compound; symmetry; functional; result
Rb3Au3Sb2; No. 166; r2SCAN+rVV10; "ρ_calc 7.02 g/cm3; ΔE vs. competing phases -35 meV atom⁻¹; cohesive energy 2.95 eV per atom"
K3Mg2PuCl9; No. 12; r2SCAN+rVV10; "minimum magnesium–chlorine bond distance d_min 2.44 angstrom; minimum plutonium–chlorine bond distance d_min 2.78 angstrom; minimum potassium–chlorine bond distance d_min 3.34 angstrom"